{"formula": "BaMg2P2O8", "sg": "R-3, #148", "xc": "DFT (PBEsol)", "n_avg (long-wavelength limit, mean over directions)": 1.714, "birefringence Δn (ne − no)": -0.003}
{"formula": "Ba2AuO2I", "sg": "R-3m, #166", "xc": "DFT (PBEsol)", "n_avg (long-wavelength limit, mean over directions)": 2.049, "birefringence Δn (ne − no)": 0.044}
{"formula": "Ba2SrTi3O9", "sg": "P3m1, #156", "xc": "DFT (PBEsol)", "n_avg (long-wavelength limit, mean over directions)": 2.468, "birefringence Δn (ne − no)": -0.068}
{"formula": "ordered PbGe0.5Si0.5O4", "sg": "C2/m, #12", "case": "fixed Sn2GeSiO8 cell", "xc": "DFT (PBEsol)", "remark": "doubtful", "n_avg (long-wavelength limit, mean over directions)": 2.380}